Calculated properties

AgPtF6 (C2/m) was studied in DFT (r2SCAN), where its cell volume (Z = 2) equals 235.7 Å³.
SrPtPb (P2₁3) was studied in DFT (PBEsol), where its cell volume equals 352.2 Å³, its number of formula units Z equals 4 and its volume per atom equals 29.35 Å³.
Within DFT (r2SCAN), Ni4GaB (Immm) is found to have a cell volume (Z = 4) of 245.5 Å³ and a volume per atom of 10.23 Å³.
MgSnGeO₅ (C2/c) was studied in DFT (r2SCAN), where its cell volume equals 412.5 Å³, its number of atoms in the cell equals 32 and its volume per atom equals 12.89 Å³.
Within DFT (r2SCAN), Sc₅C₂O₃ (I4/mmm) is found to have a cell volume of 233.8 Å³, a number of atoms in the cell of 20 and a volume per atom of 11.69 Å³.
CaZrO (P4/nmm) was studied in DFT (r2SCAN), where its cell volume equals 104.9 Å³ and its number of formula units Z equals 2.
V₁₃Cu₃ (P4/mmm) was studied in DFT-LDA, where its cell volume equals 197.8 Å³ and its number of atoms in the cell equals 16.
TiMo₂Al₂ (P4/mbm) was studied in DFT (PBEsol), where its cell volume (Z = 2) equals 152.4 Å³.
Within DFT (PBEsol), Y2Rh4AlGa3 (Amm2) is found to have a cell volume of 346.5 Å³ and a number of formula units Z of 2.
NiPdSn₂ (P2₁/m) was studied in hybrid DFT (HSE06), where its cell volume (Z = 2) equals 140.2 Å³ and its volume per atom equals 17.53 Å³.
Within DFT (r2SCAN), Sc₃RhIr₂Ge₃ (Amm2) is found to have a cell volume (18 atoms) of 296.2 Å³ and a volume per atom of 16.45 Å³.
Within DFT (r2SCAN), LiBaAs (P-6m2) is found to have a cell volume of 81.57 Å³, a number of formula units Z of 1 and a volume per atom of 27.19 Å³.
SnC (P6₃mc) was studied in DFT (PBE), where its cell volume (8 atoms) equals 131.5 Å³.
MnP-type NiSi (Pnma) was studied in B3LYP, where its cell volume equals 98.80 Å³ and its number of formula units Z equals 4.
Within rVV10, SnPtS₂Se₂ (C2/m) is found to have a cell volume of 285.6 Å³ and a number of formula units Z of 2.
Within DFT (PBEsol), LaLiZn₂Al (Imm2) is found to have a cell volume (10 atoms) of 196.0 Å³ and a volume per atom of 19.60 Å³.
Within DFT (r2SCAN), Na₃Nb₅O₁₀ (Amm2) is found to have a cell volume (Z = 2) of 448.2 Å³.
CaZnSe₂ (R3̄m) was studied in DFT (PBEsol), where its cell volume (hexagonal axes) equals 259.9 Å³, its number of formula units Z equals 3 and its volume per atom equals 21.66 Å³.
Within DFT-LDA, HRhS₂ (Pmn2₁) is found to have a cell volume (Z = 2) of 118.6 Å³ and a volume per atom of 14.83 Å³.
Ti₃Ru₃IrPt₂Sn₃ (Imm2) was studied in DFT (r2SCAN), where its cell volume (Z = 2) equals 378.8 Å³.
Within DFT (PBE), InAl₃As₄ (P4̄3m) is found to have a cell volume of 199.1 Å³ and a number of atoms in the cell of 8.
Within r2SCAN+rVV10, Cs₂ThRu₄Si₂P₂ (I4/mmm) is found to have a cell volume (Z = 2) of 573.1 Å³.
WO3 (Pm-3m) was studied in DFT (PBEsol) (remark: doubtful: two programs disagree under PBEsol), where its cell volume (Z = 1) equals 55.23 Å³ and its volume per atom equals 13.81 Å³.
Within PET-OMat-S (machine-learned potential), HfWTa₂Si₄ (Pm) is found to have a cell volume (8 atoms) of 124.2 Å³.